Simulation summary

[revPBE+D3] magnesite (magnesium carbonate) [No. 167]: formation energy = -2.01 eV/atom; vs expt.: formation enthalpy -1096 kJ/mol (trigonal)
[r²SCAN] Bi₂MgSnO₆ [No. 146]: formation energy = -1.78 eV/atom
[r²SCAN] Y₄PS₂ [No. 12]: formation energy = -1.78 eV/atom
[GGA-PBEsol] InBiTa₂O₈ [No. 82]: formation energy = -2.28 eV/atom
[GGA-PBEsol] strontium aluminum niobate [No. 123]: formation energy = -3.07 eV/atom
[r²SCAN] Y₃Ge₃Si₂ [No. 189]: formation energy = -0.75 eV/atom
[MACE-MPA-0 (machine-learned potential)] Gd₂SbO₂ [No. 139]: formation energy = -2.77 eV/atom
[r²SCAN] lithium tantalate [No. 62]: formation energy = -2.92 eV/atom; vs expt.: LiTaO3 (hexagonal, R3c): formation enthalpy -1419.2 kJ/mol (298 K)